barium protactinium selenide BaPa2Se5 (space group I4/mcm)
functional: r2SCAN+rVV10
mean Bader basin volume (Ba): 26.2 Å³
mean Bader basin volume (Pa): 20.1 Å³
mean Bader basin volume (Se): 29.7 Å³

Ti-Zn-Sn compound Ti6Zn5Sn (space group Cmmm)
functional: DFT (r2SCAN)
mean Bader basin volume (Ti): 12.4 Å³
mean Bader basin volume (Zn): 18.5 Å³
mean Bader basin volume (Sn): 25.4 Å³

Co-Pt-Zn compound CoPt2Zn8 (space group Immm)
functional: DFT (r2SCAN)
mean Bader basin volume (Co): 13.1 Å³
mean Bader basin volume (Pt): 20.6 Å³
mean Bader basin volume (Zn): 12.5 Å³

C14 MoBe2
functional: DFT (r2SCAN)
mean Bader basin volume (Mo): 17.7 Å³
mean Bader basin volume (Be): 6.2 Å³